Compound	Symmetry	Theory	Remark	Result
brannerite-type MgV2O6	-	revPBE+D3	-	cell volume V 203.2 Å³; number of formula units Z 2
RbYTiO4	I4mm	BLYP	-	unit cell volume 235.5 Å³; number of atoms in the cell 14
Sb2Te	P4/nmm	HSE06+D3(BJ)	-	cell volume (6 atoms) 160.7 Å³
Mn2RuTlTe (manganese ruthenium thallium telluride)	P4/nmm	r²SCAN	-	conventional cell volume (10 atoms) 212.1 Å³
LiSrFeF6	P21/c	r2SCAN+U	-	volume of the conventional unit cell 471.2 Å³; number of formula units Z 4
AgInRuH6 (silver indium ruthenium hydride)	P312	GGA-PBEsol	-	cell volume (Z = 1) 88.11 Å³
α-Cr	-	optPBE-vdW	-	cell volume 23.10 Å³; number of atoms in the cell 2
Ca-Rh compound CaRh	Pm-3m	r²SCAN	-	volume of the unit cell (2 atoms) 39.00 Å³
MgGeO3 ilmenite	-	SCAN	-	cell volume V (hexagonal axes, Z = 6) 289.7 Å³
CaZn2Si2 (calcium zinc silicide)	P6_3/mmc	LDA	-	unit cell volume 188.9 Å³; number of atoms in the cell 10; volume per atom 18.89 Å³
BaSe3S4	P3	GGA-PBEsol	-	unit cell volume (24 atoms) 642.2 Å³; volume per atom 26.76 Å³
InGaPAs	R3m	PBE+D3(BJ)	-	unit-cell volume (hexagonal axes) 290.8 Å³; number of formula units Z 3
SrPb4S5 (strontium lead sulfide)	Immm	BEEF-vdW	-	unit cell volume (Z = 2) 557.8 Å³; volume per atom 27.89 Å³
Mg2PbSiP4	I-4	B3LYP	-	cell volume 387.0 Å³; number of atoms in the cell 16; volume per atom 24.19 Å³
Sn	Pm-3m	MACE-MPA-0 (machine-learned potential)	-	unit cell volume (1 atom) 29.20 Å³
GaP (gallium phosphide)	Pa-3	PET-MAD-S 1.6 (machine-learned potential)	-	cell volume 300.2 Å³; number of atoms in the cell 16; volume per atom 18.76 Å³
Pt	Fm-3m	r²SCAN	-	volume of the conventional unit cell 61.31 Å³; number of atoms in the cell 4
Ni-Pt compound Ni3Pt13	Amm2	r²SCAN	-	cell volume V (32 atoms) 468.2 Å³; volume per atom 14.63 Å³
Sr-Mg-Ag compound SrMg2Ag	Cmcm	GGA-PBE	-	unit cell volume 437.4 Å³; number of atoms in the cell 16
SiO2	Fd-3m	TPSS	-	cell volume 413.2 Å³; number of formula units Z 8; volume per atom 17.22 Å³
Ba2SmInTe5	Cmc21	HSE06+D3	-	unit cell volume (Z = 4) 1243 Å³
Hf2TaNb2C5 (hafnium tantalum niobium carbide)	C2/m	r²SCAN	-	cell volume (Z = 2) 233.0 Å³
Mn2Fe7Pt3Si8 (manganese iron platinum silicide)	P4/mmm	GGA-PBE	-	cell volume 234.4 Å³; number of atoms in the cell 20; volume per atom 11.72 Å³
CsLiCdO2	P3m1	GGA-PBEsol	-	volume of the conventional unit cell (5 atoms) 82.51 Å³
AgCu2AsSe4	P-42m	MS-B86bl	doubtful: it relaxed to a cell whose proportions differ from the given one's by over 8%	conventional cell volume 174.2 Å³; number of atoms in the cell 8
Cs2Li2Cu2Te3	I-4m2	HSE06+D3	-	volume of the conventional unit cell (18 atoms) 470.3 Å³
KAgPo	P4/nmm	HSE06	-	unit-cell volume (6 atoms) 199.4 Å³
YMn2Al2	I4/mmm	r²SCAN	-	cell volume 191.4 Å³; number of atoms in the cell 10
Sn2ZrTiO6 (tin zirconium titanium oxide)	P4mm	MACE-MPA-0 (machine-learned potential)	-	unit cell volume 151.2 Å³; number of formula units Z 1; volume per atom 15.12 Å³
Sc2CdSe4	Fd-3m	PET-OMat-S (machine-learned potential)	-	unit cell volume 1465 Å³; number of atoms in the cell 56; volume per atom 26.17 Å³
UO2 (uranium oxide)	Cmce	r2SCAN+U	-	unit cell volume (12 atoms) 164.9 Å³
SrMg2O3 (strontium magnesium oxide)	Immm	MACE-MPA-0+D3(BJ) (machine-learned potential)	-	cell volume 146.7 Å³; number of formula units Z 2; volume per atom 12.22 Å³